Crystal; Symmetry; Method; Result
NbVP; P-62m; DFT-r2SCAN; "E_above_hull 32 meV per atom; atomization energy per atom 5.79 eV per atom; density of states at the Fermi level 0.38 per eV per atom; unenhanced Sommerfeld coefficient γ 2.70 mJ/(mol K²); calculated density 6.97 g/cm^3"
Ag3TeSe4; C2/m; DFT-r2SCAN; "E_above_hull 38 meV per atom; atomization energy per atom 2.67 eV per atom; density of states at the Fermi level 0.51 per eV per atom; unenhanced Sommerfeld coefficient γ 9.52 mJ/(mol K²); calculated density 7.08 g/cm^3; ΔH_f (incl. SOC) -0.047 eV per atom"